Simulation summary

[r²SCAN shifted to the HSE06 gap] Ho3CuSiSe7 [P63]: ordinary refractive index at 589 nm = 3.04, real part of the refractive index for E ∥ c at 589 nm = 2.94